{"formula": "KEuO₂", "sg": "I4̄2d", "xc": "DFT-PBE", "crystallographic density Dx [g/cm^3]": 4.28, "decomposition energy ΔEd (compound minus competing phases) [meV atom⁻¹]": 167, "cohesive energy [eV per atom]": 4.43, "total density of states (TDOS) at EF [per eV per atom]": 1.75, "expt.": "KEuO2 (α-NaFeO2 type, R-3m): density = 5.47 g/cm³ (powder, directly measured, not X-ray density)"}
{"formula": "LaAsTe", "sg": "P21/m", "xc": "r2SCAN+rVV10", "crystallographic density Dx [g/cm^3]": 6.49, "decomposition energy ΔEd (compound minus competing phases) [meV atom⁻¹]": 20, "cohesive energy [eV per atom]": 4.77}
{"formula": "NiMnFeO₄", "sg": "Imma", "xc": "r2SCAN+U", "crystallographic density Dx [g/cm^3]": 5.30, "decomposition energy ΔEd (compound minus competing phases) [meV atom⁻¹]": 21}
{"formula": "HfGeTe₄", "sg": "P3̄m1", "xc": "r2SCAN+rVV10", "crystallographic density Dx [g/cm^3]": 7.02, "decomposition energy ΔEd (compound minus competing phases) [meV atom⁻¹]": 91, "cohesive energy [eV per atom]": 3.90, "total density of states (TDOS) at EF [per eV per atom]": 0.40, "expt.": "HfGeTe4 (orthorhombic, Cmc21): density = 7.35 g/cm³ (113 K, X-ray density)"}
{"formula": "RbNaPdO2", "sg": "P21/m", "xc": "DFT-r2SCAN", "crystallographic density Dx [g/cm^3]": 5.35, "decomposition energy ΔEd (compound minus competing phases) [meV atom⁻¹]": 45, "cohesive energy [eV per atom]": 3.45}
{"formula": "MnRuP", "sg": "P6̄2m", "xc": "DFT-PBE", "crystallographic density Dx [g/cm^3]": 7.84, "decomposition energy ΔEd (compound minus competing phases) [meV atom⁻¹]": 15, "cohesive energy [eV per atom]": 5.20, "total density of states (TDOS) at EF [per eV per atom]": 0.61}
{"formula": "ReCoBe₄", "sg": "F4̄3m", "xc": "DFT-PBE", "crystallographic density Dx [g/cm^3]": 8.49, "decomposition energy ΔEd (compound minus competing phases) [meV atom⁻¹]": 128, "cohesive energy [eV per atom]": 4.82, "total density of states (TDOS) at EF [per eV per atom]": 0.61}
{"formula": "Li₂Sr₂MgTl₅", "sg": "P4/mbm", "xc": "DFT-r2SCAN", "crystallographic density Dx [g/cm^3]": 7.88, "decomposition energy ΔEd (compound minus competing phases) [meV atom⁻¹]": 54, "cohesive energy [eV per atom]": 2.20, "total density of states (TDOS) at EF [per eV per atom]": 0.36}
{"formula": "FeAlF₅", "sg": "C2/c", "xc": "r2SCAN+U", "crystallographic density Dx [g/cm^3]": 3.62, "decomposition energy ΔEd (compound minus competing phases) [meV atom⁻¹]": 14}
{"formula": "AuInSe₂", "sg": "P4̄2₁m", "xc": "r2SCAN+rVV10", "crystallographic density Dx [g/cm^3]": 7.27, "decomposition energy ΔEd (compound minus competing phases) [meV atom⁻¹]": 23, "cohesive energy [eV per atom]": 3.39}
{"formula": "MgAgGe", "sg": "P4/nmm", "xc": "DFT-r2SCAN", "crystallographic density Dx [g/cm^3]": 6.00, "cohesive energy [eV per atom]": 2.90, "total density of states (TDOS) at EF [per eV per atom]": 0.293}
{"formula": "NaMoO₂", "sg": "R3̄m", "case": "without spin polarization", "xc": "DFT-r2SCAN", "crystallographic density Dx [g/cm^3]": 6.10, "cohesive energy [eV per atom]": 4.91, "total density of states (TDOS) at EF [per eV per atom]": 0.261}
{"formula": "RbMnF₄", "sg": "P4/mbm", "xc": "r2SCAN+U", "crystallographic density Dx [g/cm^3]": 3.68}
{"formula": "vacancy-ordered double perovskite Cs₂PdBr₆", "sg": "Fm3̄m", "xc": "DFT-r2SCAN", "crystallographic density Dx [g/cm^3]": 4.53, "cohesive energy [eV per atom]": 2.68}
{"formula": "La5Ni24Rh2Ir6", "sg": "P6/mmm", "xc": "DFT-r2SCAN", "crystallographic density Dx [g/cm^3]": 10.95, "decomposition energy ΔEd (compound minus competing phases) [meV atom⁻¹]": 34, "cohesive energy [eV per atom]": 5.26, "total density of states (TDOS) at EF [per eV per atom]": 0.98}
{"formula": "Tl₂SnF₆", "sg": "P3̄m1", "xc": "r2SCAN+rVV10", "crystallographic density Dx [g/cm^3]": 7.27, "decomposition energy ΔEd (compound minus competing phases) [meV atom⁻¹]": -67, "cohesive energy [eV per atom]": 3.99}